Simulation summary

[r2SCAN] Ni9Ba2B6 (space group R-3c): ΔE_hull = 0.0 meV/atom, cohesive energy E_c = 5.21 eV/atom, total density of states (TDOS) at E_F = 0.37 per eV per atom, bare Sommerfeld coefficient = 14.8 mJ/(mol K²), mass density = 6.98 g/cm³